Task: estimate the PET-OMAD-S (machine-learned potential) result for MgHgS₂ (space group Cm).
Answer: lowest q = 0 optical phonon frequency ν_opt (minus sign if imaginary) 46.80 cm-1, mean linear expansion coefficient α at 300 K 16.84 ppm/K, thermodynamic Grüneisen parameter γth at 300 K 1.380, Cp (300 K) 93.44 J/(mol K) and third-law entropy at 298.15 K 140.48 J/(mol K)

Task: estimate the r2SCAN+rVV10 result for copper carbodiimide (CuCN₂) (space group Cmcm).
Answer: CV,m at 50 K 12.4 J/(mol K), CV,m at 100 K 30.4 J/(mol K), CV,m at 200 K 54.4 J/(mol K), CV,m at 298 K 66.8 J/(mol K), CV,m at 600 K 83.6 J/(mol K) and CV,m at 1000 K 91.6 J/(mol K)

Task: estimate the r²SCAN result for BaCaPd10 (space group Pmmm).
Answer: E above hull 8 meV per atom, E_coh 4.12 eV per atom, density of states at the Fermi energy 0.90 per eV per atom, band value of the electronic specific heat coefficient 25.4 mJ/(mol K²) and density ρ 9.23 g/cm3

Q: What does r²SCAN give for La₃Ag₂Al₇ (space group R3̄m)?
A: The E above hull is 0.0 meV per atom, the E_coh is 4.05 eV per atom, the density of states at the Fermi energy is 0.41 per eV per atom, the band value of the electronic specific heat coefficient is 11.6 mJ/(mol K²) and the density ρ is 5.38 g/cm3.

Q: What does r²SCAN give for C40 TaSi2 (space group P6222)?
A: The E above hull is 0.0 meV per atom, the E_coh is 6.22 eV per atom, the density of states at the Fermi energy is 0.31 per eV per atom, the band value of the electronic specific heat coefficient is 2.22 mJ/(mol K²), the density ρ is 9.11 g/cm3 and the heat of formation with spin-orbit effects included is -0.457 eV per atom.
As measured, it has a Sommerfeld coefficient of 3.21 mJ/(mol K²) (low-temperature specific heat), a density of 9.14 g/cm³ (hexagonal, theoretical density) and a formation enthalpy of -119.3 kJ/mol (298 K).

Task: estimate the r²SCAN result for Sr₂Zn₃ (space group Cmcm).
Answer: E above hull 2 meV per atom, E_coh 1.83 eV per atom, density of states at the Fermi energy 0.81 per eV per atom, band value of the electronic specific heat coefficient 9.55 mJ/(mol K²) and density ρ 4.45 g/cm3

Q: What does r2SCAN+rVV10 give for SrCaTe₂ (space group R3̄m)?
A: The CV,m at 50 K is 47.6 J/(mol K), the CV,m at 100 K is 79.6 J/(mol K), the CV,m at 200 K is 94.0 J/(mol K), the CV,m at 298 K is 97.2 J/(mol K), the CV,m at 600 K is 99.2 J/(mol K) and the CV,m at 1000 K is 99.6 J/(mol K).

Q: What does r²SCAN give for La3Mg2Cu4 (space group C2/m)?
A: The E above hull is 59 meV per atom, the E_coh is 3.54 eV per atom, the density of states at the Fermi energy is 0.65 per eV per atom, the band value of the electronic specific heat coefficient is 13.86 mJ/(mol K²) and the density ρ is 5.83 g/cm3.

Q: What does r²SCAN give for Sc₂Co₂Ni₁₅ (space group R3̄m)?
A: The E above hull is 46 meV per atom, the E_coh is 4.73 eV per atom, the density of states at the Fermi energy is 0.96 per eV per atom, the band value of the electronic specific heat coefficient is 42.9 mJ/(mol K²) and the density ρ is 8.05 g/cm3.

Task: estimate the PBEsol+DMFT result for La2RhIn4Ge2 (space group I4/mmm) (on the lattice of La2RhAl4Ge2).
Answer: coefficient of the T-linear term in the electronic heat capacity 6.426 mJ/(mol K²)

Q: What does r²SCAN give for MgPtSn (space group F-43m)?
A: The E above hull is 0.0 meV per atom, the E_coh is 4.28 eV per atom, the density of states at the Fermi energy is 0.41 per eV per atom, the band value of the electronic specific heat coefficient is 2.91 mJ/(mol K²), the density ρ is 8.99 g/cm3 and the heat of formation with spin-orbit effects included is -0.709 eV per atom.

Q: What does PBEsol+DMFT give for PtNi₅ (space group P6̄m2)?
A: The coefficient of the T-linear term in the electronic heat capacity is 150.18 mJ/(mol K²).